First-principles data

crystal & space group & system & functional & remark & result \\
\hline
MgCdSn$_2$O$_6$ & #146 & - & PBEsol & - & static ε$_r$ 13.3 \\
Si$_{0.8}$Al$_{0.2}$O$_{1.9}$/MoSe$_2$ monolayer stack & - & - & dielectric-dependent PBE0 & a learned potential made the glass; this method failed its lab check & calculated dielectric film band gap (E$_g$) 8.977 eV \\
Ca2Au2Hg3 & Cmmm & - & r2SCAN & - & calculated energy gap 0.00 eV \\
Tl₂PtCl₅Br & I4mm & - & PBEsol & - & calculated energy gap 1.32 eV \\
delafossite AgRhO$_2$ & - & gap: HSE06, wavelength: 248, period: 100, width: 30, height: 150 & PBEsol with the gap of HSE06, with independent particles & - & 248 nm refractive index (RI) of the film 2.92; imaginary refractive index k of the film at 248 nm 1.66 \\
BaSr3Co4O12 & P1 & - & HSE06 & - & magnitude of the largest Co magnetic moment within atomic spheres 0.96 μB \\
KBaBP2O8 & Cc & - & r2SCAN & - & enthalpy of formation -2.75 eV per atom \\
HfNbAu6 & C2/m & - & r2SCAN & - & ε$_2$ at 0.5 eV excluding the intraband (Drude) term 70; ε$_2$ at 0.75 eV excluding the intraband (Drude) term 42; ε$_2$ at 1 eV excluding the intraband (Drude) term 31; ε$_2$ at 1.25 eV excluding the intraband (Drude) term 24; ε$_2$ at 1.5 eV excluding the intraband (Drude) term 21; ε$_2$ at 2 eV excluding the intraband (Drude) term 16 \\
La$_2$Ru$_2$Ga$_2$C & #12 & - & r2SCAN & - & elastic stiffness constant C$_{46}$ -4.7 GPa \\
ScInS$_2$ & #166 & In$_\text{i}$ center & HSE06 & - & E(+1/−1) - E$_{VBM}$ 0.65 eV; E$_{CBM}$ - E(+1/−1) 0.19 eV \\
LaSe$_2$S & #63 & - & HSE06 & - & calculated energy gap 0.00 eV \\
vanadium trioxide & #45 & (011) slab, outermost layer O, subsurface VO, O and 2 V, from the bulk band edges & r²SCAN+U & - & surface IP 4.27 eV \\
niobium subcarbide & #60 & (111) slab, outermost layer Nb, subsurface Nb, Nb and 2 C & r2SCAN & - & average surface stress (f$_{xx}$ + f$_{yy}$)/2 (positive in tension) 2.1 N/m \\
Bi$_2$Se$_3$(0001) on top of InSe(0001) (P-6m2) & - & - & r²SCAN+rVV10 & - & work of separation 0.27 J m⁻²; d$_{min}$ (film–substrate) 3.75 angstrom; potential step due to the interface dipole -0.03 eV \\
AgScTe$_2$ & #164 & electrons in the conduction band & HSE06+SOC & - & thermoelectric power at 900 K and a carrier density of 1e+18 cm⁻³ 27 uV/K; thermoelectric power at 900 K and a carrier density of 1e+19 cm⁻³ -380 uV/K; thermoelectric power at 900 K and a carrier density of 1e+20 cm⁻³ -318 uV/K; thermoelectric power at 900 K and a carrier density of 1e+21 cm⁻³ -146 uV/K \\
C$_4$H$_{20}$FO$_4$P & #88 & - & r²SCAN+rVV10 & - & energy above the ground-state hull 52 meV/atom; E$_{coh}$ 3.79 eV per atom; crystal density 1.33 g/cm3 \\